Simulation summary

DFT (r2SCAN) gives wurtzite ZnO (P63mc, hexagonal) a total magnetic moment of 0.00 μB per formula unit.
DFT (r2SCAN) gives CsAgCl2 (I-4m2) a net moment of 0.00 μB/formula unit.
r²SCAN+U+rVV10 predicts that Bi2FeO5 (Cmc21, orthorhombic) has a net moment of 0.00 μB/formula unit.
r²SCAN+rVV10 predicts that Ga2AlTe3 (C2/m, monoclinic) has a magnetic moment per formula unit of 0.00 μB.
DFT (r2SCAN) predicts that GeMoN4 (R3m) has a total spin moment per formula unit of 0.00 μB.
HISS predicts that Pt2Fe5Pd (Imm2, orthorhombic) (remark: another spin order may be lower) has a magnetic moment of 16.62 μB per formula unit.
DFT (r2SCAN) gives ReCoGa4 (F222) a M_tot per f.u. of 0.00 μ_B.
r²SCAN+U predicts that HfV3O8 (Pc) (remark: the magnetic order is undecided) has a net magnetic moment of 1.00 μB per formula unit.
DFT (r2SCAN) gives CoNi2 (I4/mmm, tetragonal) a M_tot per f.u. of 3.26 μ_B.
r²SCAN+rVV10 predicts that KCuTe2 (I4/mmm, tetragonal) has a total magnetic moment of 0.00 μB per formula unit.
DFT (r2SCAN) predicts that LiCaSn (P-6m2) has a magnetic moment per formula unit of 0.00 μB.
DFT (PBEsol) predicts that RuRhCoAl (P3m1, trigonal) (remark: another spin order may be lower) has a total magnetic moment per formula unit of 2.18 μB.
r²SCAN+rVV10 gives KNaTe (P4/nmm, tetragonal) a total magnetic moment per formula unit of 0.00 μB.
DFT (r2SCAN) gives CsRbTaSbO6 (C2/m, monoclinic) a total magnetic moment of 0.00 μB/formula unit.
r²SCAN+rVV10 gives Ca4La2SiTe5 (P-3m1, trigonal) a net moment of 0.00 μB/formula unit.
DFT (r2SCAN) gives NaLi2Cd3P3 (I-4m2, tetragonal) a total spin moment of 0.00 μB/formula unit.
hybrid DFT (HSE06) gives Lu2TiO5 (Cmcm, orthorhombic) a M_tot per f.u. of 0.00 μ_B.
DFT (PBE) gives EuAl4 (I4/mmm, tetragonal) a net moment per formula unit of 6.95 μB.
r²SCAN+rVV10 predicts that CaLa2In3 (P-3m1) has a net moment per formula unit of 0.00 μB.
r²SCAN+rVV10 gives KBrCl4 (I4/mcm, tetragonal) a net magnetic moment of 0.00 μB per formula unit.
r²SCAN+D3(BJ) gives ScZrCuZn (P4mm, tetragonal) a total spin moment of 1.11 μB/formula unit.
DFT-LDA gives MnCoNi6 (P4/mmm, tetragonal) a total magnetic moment per formula unit of 8.61 μB.
DFT (r2SCAN) predicts that FeN (P42/mnm, tetragonal) has a magnetic moment of 0.00 μB per formula unit.
r²SCAN+SOC predicts that Nd2PtCu (Amm2, orthorhombic) (remark: another spin order may be lower) has a total magnetic moment per formula unit of 7.30 μB.